Simulation summary

| Compound | Symmetry | Functional | Atomic volume [Å³ per atom] |
|---|---|---|---|
| C16H13BF2O3 | P-1, no. 2 | r²SCAN+rVV10 | 9 |